formula	space group	functional	remark	result
Sr2Sc2O5	Pbam, no. 55	r²SCAN	-	unit-cell volume 258.3 Å³; number of atoms in the cell 18
CaGa2SSe3	P1, no. 1	HSE	-	unit-cell volume (7 atoms) 185.0 Å³
CsTmZnSe3	Cmcm, no. 63	r2SCAN+rVV10	-	unit-cell volume (Z = 4) 696.5 Å³; volume per atom 29.02 Å³
ThUIr2Ge4	Immm, no. 71	GGA-PBE	-	unit-cell volume 634.6 Å³; number of atoms in the cell 32
Ba3InO	Pm-3m, no. 221	LDA+U	-	unit-cell volume (5 atoms) 152.7 Å³
wurtzite gallium(III) antimonide	-	PET-OMAD-S (machine-learned potential)	-	unit-cell volume (Z = 2) 114.0 Å³
WMoO4	Cm	PBE+D3(BJ)	-	unit-cell volume 137.1 Å³; number of formula units Z 2
HfNiP	Pnma, no. 62	GGA-PBE	-	unit-cell volume 166.3 Å³; number of formula units Z 4
CrAl3	I4/mmm, no. 139	DFT-LDA	-	unit-cell volume 109.3 Å³; number of atoms in the cell 8
AuBiSb2	C2/m, no. 12	r2SCAN+rVV10	-	unit-cell volume 214.6 Å³; number of formula units Z 2
PrSCl	P4/nmm, no. 129	r²SCAN	-	unit-cell volume (Z = 2) 136.8 Å³
LaScMg6	P4/mmm, no. 123	r²SCAN	-	unit-cell volume (8 atoms) 204.1 Å³
VFe6Co5	Cmmm	GGA-PBE	doubtful	unit-cell volume (24 atoms) 280.6 Å³; volume per atom 11.69 Å³
Mg2Hg2SSe3	R3m, no. 160	HSE	-	unit-cell volume (hexagonal axes, 24 atoms) 646.9 Å³
Mg5Ti3	I4/mmm, no. 139	r²SCAN	-	unit-cell volume (16 atoms) 315.0 Å³
Y2Ag5PtP2	Fmm2	r²SCAN	-	unit-cell volume (Z = 4) 775.7 Å³; volume per atom 19.39 Å³
rutile ruthenia	-	GGA-PBEsol	-	unit-cell volume 61.72 Å³; number of formula units Z 2
CsLuCl4	P42/nmc, no. 137	PET-OMat-S+D3(BJ) (machine-learned potential)	-	unit-cell volume (Z = 2) 466.9 Å³; volume per atom 38.90 Å³
zinc(II) chloride (ZnCl2)	R-3m, no. 166	rVV10	-	unit-cell volume (hexagonal axes, 9 atoms) 194.6 Å³
TiVCoAl	F-43m, no. 216	MACE-MPA-0+D3(BJ) (machine-learned potential)	-	unit-cell volume (16 atoms) 204.9 Å³
ZnScAlO4	Cmcm	r²SCAN	-	unit-cell volume (28 atoms) 311.1 Å³
Ba3ZnAs2O	P4/mmm, no. 123	DFT-LDA	-	unit-cell volume 218.2 Å³; number of atoms in the cell 7
MoRu3	P63/mmc, no. 194	SevenNet-l3i5 (machine-learned potential)	-	unit-cell volume (Z = 2) 115.0 Å³
Y2Ni3Ge	P63/mmc, no. 194	r²SCAN	-	unit-cell volume (Z = 2) 190.3 Å³
InGa3As4	Pmm2, no. 25	PET-OMat-S (machine-learned potential)	-	unit-cell volume 201.7 Å³; number of atoms in the cell 8
Cu3AsSe2S2	C2, no. 5	r²SCAN	-	unit-cell volume (16 atoms) 315.4 Å³
LiLaO2	R-3m, no. 166	r²SCAN	-	unit-cell volume (hexagonal axes, 12 atoms) 214.4 Å³
Ag4CuAl5	P-6m2	optB86b-vdW	-	unit-cell volume (10 atoms) 159.9 Å³; volume per atom 15.99 Å³
α-CTa2	P-3m1, no. 164	r²SCAN	-	unit-cell volume (3 atoms) 41.52 Å³
Ca4Ir2Rh2AlGa	C2, no. 5	GGA-PBEsol	-	unit-cell volume 399.0 Å³; number of atoms in the cell 20; volume per atom 19.95 Å³
ReSSe	Cm, no. 8	r2SCAN+D3(BJ)	-	unit-cell volume (Z = 4) 230.0 Å³; volume per atom 19.17 Å³
Li5CuO4	C2/m	PBEsol+U	-	unit-cell volume (Z = 2) 192.0 Å³